First-principles data

KSrAuTe (space group No. 123)
functional: r2SCAN+rVV10
volume: 36.2 Å3/atom

CaBiCrO5 (space group No. 14)
functional: r2SCAN+U
C46: 11.0 GPa

CsPbCoCl5 (space group No. 15)
functional: r2SCAN+U+rVV10
E_above_hull: 84 meV per atom
D_calc: 3.66 g/cc
formation enthalpy with spin-orbit coupling: -1.408 eV per atom

EuTl2 (space group No. 194)
functional: r2SCAN
C11: 71.3 GPa
C12: 37.5 GPa
C13: 19.2 GPa
C33: 52.1 GPa
C44: 29.7 GPa

Rh3B (space group No. 44)
functional: r2SCAN
EFG Vzz (B): -0.29 ×10²¹ V/m²
EFG asymmetry parameter η at the B site: 0.09
B NQCC (absolute value): 0.287 MHz
highest zero-field quadrupole resonance frequency of the B nuclei: 0.144 MHz

RbAg2SbS4 (space group No. 121)
functional: r2SCAN+rVV10
electron DOS effective mass: 0.26 mₑ
NC (300 K): 3.3e+18 cm^-3
CB1–CB2 separation: 2.10 eV
valence-band hole effective mass: 0.63 mₑ
m*_DOS,h: 0.63 mₑ
effective density of states in the valence band at room temperature: 1.3e+19 cm^-3

YGeTe3 (space group P-31c)
functional: r2SCAN
magnetic moment per atom: 0.00 μB/atom

PtCoO2(01-12) on a PbZrO3(001) substrate
functional: r2SCAN+rVV10
shortest distance across the interface: 1.98 Å
interfacial dipole energy: 1.26 eV